Crystal  Symmetry  Method  Shear modulus [GPa]  Young's modulus [GPa]  Poisson ratio  Density [g/cm³]  Hydrostatic bulk modulus [GPa]  Universal anisotropy index
B2 WMo  Pm-3m  r2SCAN meta-GGA  143  371  0.29  14.7  298  0.10